DFT results

[PET-OMat-S (machine-learned potential)] ScZn5 in F-43m, #216: volume of the conventional unit cell (24 atoms) = 393.5 Å³
[PBE] Sc3YAlN5 in R3m, #160: volume of the conventional unit cell (hexagonal axes) = 345.6 Å³, number of atoms in the cell = 30, volume per atom = 11.52 Å³
[r2SCAN] NbMnGe in Pnma, #62: volume of the conventional unit cell (12 atoms) = 180.7 Å³
[r2SCAN] RbWTe3 in P63/mmc, #194: volume of the conventional unit cell (10 atoms) = 343.4 Å³
[PBE] MnOsAs in P-62m, #189: volume of the conventional unit cell (Z = 3) = 134.5 Å³
[PBE+D3(BJ)] SbB3N4 in Imm2, #44: volume of the conventional unit cell = 208.7 Å³, number of formula units Z = 2
[r2SCAN] BeCdGeS2O2 in C2: volume of the conventional unit cell = 223.2 Å³, number of formula units Z = 2
[LDA] MoSSe in P-6m2, #187: volume of the conventional unit cell = 108.4 Å³, number of atoms in the cell = 6
[r2SCAN+U] NiMnO2(OH) in Cmc21: volume of the conventional unit cell = 221.3 Å³, number of formula units Z = 4
[CHGNet 0.3.0+D3(BJ) (machine-learned potential)] Cd2Zn3S3Te2 in R3m: volume of the conventional unit cell (hexagonal axes) = 747.5 Å³, number of atoms in the cell = 30
[HSE06] AlIn3O6 in Imm2, #44: volume of the conventional unit cell (40 atoms) = 508.2 Å³
[HSE06] MgRhZn in Pm, #6: volume of the conventional unit cell (Z = 2) = 90.00 Å³, volume per atom = 15.00 Å³
[PBEsol] NaScN2I2 in P4/mbm, #127: volume of the conventional unit cell (12 atoms) = 340.1 Å³
[MACE-MPA-0 (machine-learned potential)] In3Al2GaP2As4 in C2, #5: volume of the conventional unit cell (24 atoms) = 610.6 Å³, volume per atom = 25.44 Å³
[PBEsol] Zr4Ni4LiAg in P4/m, #83: volume of the conventional unit cell (Z = 1) = 162.0 Å³
[r2SCAN] HgIn2Te4 in Ama2, #40: volume of the conventional unit cell (28 atoms) = 1019 Å³